Simulation summary

Calculations on TeF4 [C2/c] with r2SCAN+rVV10 yield a principal EFG component Vzz at the Te site of -44.9 ×10²¹ V/m² and an electric field gradient asymmetry η at the tellurium nucleus of 0.31.
Calculations on SrAuSe2O6 [C2/c] with DFT (r2SCAN) yield a principal EFG component Vzz at the Sr site of -2.28 ×10²¹ V/m², an electric field gradient asymmetry η at the strontium nucleus of 0.32, a Sr quadrupolar coupling magnitude of 16.8 MHz, a highest Sr NQR frequency of 2.78 MHz, a principal EFG component Vzz at the Se site of -34.9 ×10²¹ V/m² and an electric field gradient asymmetry η at the selenium nucleus of 0.16.